crystal	functional	remark	result
monoclinic HfTe3(001) deposited on fluorite-type HgF2(100)	r2SCAN+rVV10	this method failed a lab check: work of separation	work of separation 0.600 J/m²
C2/c LuNbO4(010) on Pbca ZnAs(100)	r2SCAN+rVV10	-	work of separation 0.618 J/m²; shortest distance across 2.14 Å; interface dipole -0.545 eV
Ru(0001) on PtSi(210) (MnP structure)	r2SCAN+rVV10	this method failed its lab check	work of separation 3.47 J/m²; work of adhesion (at most twice the metal's surface energy) 3.47 J/m²; contact angle 86 degrees
P4/mmm TiAl(110) on Fm-3m Cu(100)	r2SCAN+rVV10	-	work of separation 3.18 J/m²; shortest distance across 2.41 Å; contact potential -0.374 eV